Crystal	Space group	Method	Result
orthorhombic bismuth vanadium tetraoxide	-	MACE-MPA-0 (machine-learned potential)	unit cell volume 329.8 Å³; number of atoms in the cell 24; volume per atom 13.74 Å³
Ag3CuAl4	P4/mmm, tetragonal	DFT-HSE06	volume of the conventional unit cell 127.9 Å³; number of atoms in the cell 8
CsYIn2Br6	R3, rhombohedral	r2SCAN+SOC	volume of the unit cell (hexagonal axes) 1237 Å³; number of formula units Z 3
KAuBr4	P21/c	r2SCAN+rVV10	conventional cell volume 750.0 Å³; number of atoms in the cell 24; volume per atom 31.25 Å³
AgGaSiTe4	I-4, tetragonal	DFT-r2SCAN	unit cell volume (Z = 2) 434.8 Å³
Ti3Si	P42/n	DFT-r2SCAN	cell volume V 523.8 Å³; number of atoms in the cell 32
ordered In0.6Al0.4Sb	R3m, rhombohedral	DFT-HSE06	unit cell volume (hexagonal axes) 981.2 Å³; number of atoms in the cell 30; volume per atom 32.71 Å³
Ga2Al3As4Sb	Imm2, orthorhombic	PET-MAD-S 1.6 (machine-learned potential)	conventional cell volume 481.4 Å³; number of formula units Z 2
Ga2InNAs2	P3m1, trigonal	PET-OMat-S (machine-learned potential)	unit cell volume 256.5 Å³; number of atoms in the cell 12
dolomite-type SrSn(BO3)2	-	DFT-HSE06	unit cell volume (hexagonal axes) 357.6 Å³; number of atoms in the cell 30; volume per atom 11.92 Å³
MgAl3Si5	P-43m, cubic	DFT-r2SCAN	conventional cell volume (Z = 1) 190.0 Å³; volume per atom 21.11 Å³
Sr4MgCdP2As2	Pm, monoclinic	DFT-HSE06	conventional cell volume 282.5 Å³; number of formula units Z 1; volume per atom 28.25 Å³